First-principles data

Task: estimate the r2SCAN+rVV10 result for tetragonal CdAs<sub>2</sub> (I4<sub>1</sub>22, #98).
Answer: elongation of the equilibrium morphology 1.149, flatness of the Wulff polyhedron 1, weighted surface energy of the Wulff shape 0.67 J m-2, formation energy E<sub>f</sub> of 5 nm NPs 0.000 eV/atom and degree of sphericity of the equilibrium crystal habit 0.95

Task: estimate the r2SCAN+rVV10 result for monoclinic BiZr<sub>3</sub>Te (P2<sub>1</sub>/m, #11).
Answer: elongation of the equilibrium morphology 1.16, flatness of the Wulff polyhedron 1.267, relative area of the most exposed facet family in the Wulff construction 28 %, weighted surface energy of the Wulff shape 1.16 J m-2, formation energy E<sub>f</sub> of 5 nm NPs -0.443 eV/atom and degree of sphericity of the equilibrium crystal habit 0.91

Task: estimate the r2SCAN+rVV10 result for Pd3S8 (R-3).
Answer: elongation of the equilibrium morphology 1, flatness of the Wulff polyhedron 1.016, weighted surface energy of the Wulff shape 0.50 J m-2 and formation energy E<sub>f</sub> of 5 nm NPs -0.167 eV/atom

Task: estimate the DFT-r2SCAN result for Sc35GeN32 (P4/mmm).
Answer: elongation of the equilibrium morphology 1, flatness of the Wulff polyhedron 1.14, relative area of the most exposed facet family in the Wulff construction 62 %, weighted surface energy of the Wulff shape 1.27 J m-2, formation energy E<sub>f</sub> of 5 nm NPs -1.938 eV/atom and degree of sphericity of the equilibrium crystal habit 0.81

Q: What does DFT-r2SCAN give for cubic Ir<sub>4</sub>Ca<sub>3</sub>Ge<sub>4</sub> (I-43m, #217)?
A: The elongation of the equilibrium morphology is 1, the flatness of the Wulff polyhedron is 1, the relative area of the most exposed facet family in the Wulff construction is 40 %, the weighted surface energy of the Wulff shape is 1.34 J m-2, the formation energy E<sub>f</sub> of 5 nm NPs is -0.545 eV/atom and the degree of sphericity of the equilibrium crystal habit is 0.98.